[r2SCAN+rVV10] TaEuCsS4 (P21/m): net magnetization = 0.39 T
[r2SCAN+rVV10 with HSE06 band edges] cubic LaPd3(110)/rhombohedral BaTiO3(11-20) interface (remark: this method failed a lab check: a barrier's change between two metals on one substrate): electron Schottky barrier = 0.268 eV, hole Schottky barrier = 3.40 eV
[r2SCAN meta-GGA] Nb2ZrSi2 (P4/mbm): zz component of the Zr electric-field-gradient tensor in its principal axis system = -4.17 ×10²¹ V/m², (V_xx − V_yy)/V_zz at the Zr site = 0.00, Zr quadrupolar coupling magnitude = 17.8 MHz, highest nuclear quadrupole resonance frequency of zirconium = 5.33 MHz, zz component of the Nb electric-field-gradient tensor in its principal axis system = 1.82 ×10²¹ V/m², (V_xx − V_yy)/V_zz at the Nb site = 0.59
[PET-OMAD-S+D3(BJ) (machine-learned potential)] Sn3Ti2S7Se3 (P3m1): wavenumber of the lowest-lying optical phonon at the Brillouin zone centre (negative if imaginary) = 20.67 cm⁻¹